Calculated properties

formula, symmetry, system, method, remark, result, observed
GaAl₂P₂Sb, I4̄m2, "biaxial ε_∥ = +2%, (001) plane", vdW-DF3-opt2, -, theoretical lowest direct band-gap energy E_dir 0.945 eV, -
Fe2MnPt2Ni, P4mm, -, HSE06, "not the ground state; doubtful: differences from other cells or methods may come from unequal k-meshes, smearings or other settings", D(E) averaged from about 0.4 eV below to about 0.4 eV above E_F 0.381 states/eV per atom; spin polarization P close to the Fermi level -43.73 %, -
La6Co2Al, Immm, -, r2SCAN, -, La 5d orbital occupancy per atom 2.3; occupied La 5d band centre relative to E_F -1.39 eV; La 4f orbital occupancy per atom 0.2; occupied La 4f band centre relative to E_F -1.16 eV; Co 3d orbital occupancy per atom 7.9; occupied Co 3d band centre relative to E_F -1.57 eV, -
ordered Mg₀.₂Cd₀.₈Se, R3m, -, HSE06 with spin–orbit coupling, -, undoped Seebeck coefficient at 900 K in the density-of-states scattering model -923 μV/K, -
thallium vanadium fluoride Tl₄VF₇, C2/m, -, r2SCAN+U, -, mean atomic volume 19.4 Å^3/atom, -
lutetium hafnium tungsten silicide Lu₂Hf₂WSi₄, Pnma, -, r2SCAN, -, average energy of a set of vacancies 2.35 eV, -
Y-Fe-Al compound Y₂Fe₃Al, P6₃/mmc, -, r2SCAN, -, Al NQCC (absolute value) 3.59 MHz; highest-frequency Al NQR line 1.08 MHz, -
Ba2TeSe5, Cm, -, r2SCAN+rVV10, -, mean Bader basin volume V_Bader of Ba 27.6 Å3; mean Bader basin volume V_Bader of Te 33.4 Å3; mean Bader basin volume V_Bader of Se 31.6 Å3, -
C₁₂H₁₄CdCl₂N₂, P2₁/c, -, r2SCAN with spin–orbit coupling, -, spin-splitting energy ΔE (VB) 0.00 meV; spin-splitting coefficient α_VB 0.00 eV Å; spin splitting of the conduction band 0.00 meV; spin-splitting parameter α of the conduction band 0.00 eV Å, -
Ba-Mg-Ag compound Ba₂MgAg₇, P4̄m2, -, r2SCAN, -, reflectivity for light of wavelength 450 nm 67 %; reflectivity for light of wavelength 550 nm 66 %; reflectivity for light of wavelength 633 nm 69 %; reflectivity for light of wavelength 650 nm 69 %, -
InI, Cmcm, -, HSE06, -, enthalpy of formation -0.53 eV atom⁻¹, formation enthalpy -116.3 kJ/mol (298 K)
CaNi5Si2, Immm, -, r2SCAN, -, Ni 3d orbital occupancy per atom 8.9; occupied Ni 3d band centre relative to E_F -2.12 eV; Si 3p orbital occupancy per atom 3.2; occupied Si 3p band centre relative to E_F -4.13 eV, -
hexagonal promethium(III) oxide, -, conduction electrons, HSE06, -, thermopower S with 1e+18 carriers/cm³ at 600 K -617 μV/K; thermopower S with 1e+19 carriers/cm³ at 600 K -420 μV/K; thermopower S with 1e+20 carriers/cm³ at 600 K -231 μV/K; thermopower S with 1e+21 carriers/cm³ at 600 K -108 μV/K, -
hafnium antimonide Hf₃Sb, Pm3̄m, -, PBEsol, -, enthalpy of formation -0.31 eV atom⁻¹, -
FeMo2S4, C2/c, -, r2SCAN, -, band-gap shift per unit pressure -10.6 meV/GPa; theoretical hydrostatic deformation potential of the gap (dE_g/dlnV) 1.04 eV; theoretical volume deformation potential of the minimum direct band gap 1.59 eV; slope of ln(magnetic moment) vs. ln(volume) 0.37; bulk modulus B 98.3 GPa, -
titanium iron iridium silicide TiFeIrSi, F4̄3m, (100) surface, r2SCAN, -, E_vac − E_F 4.28 eV, -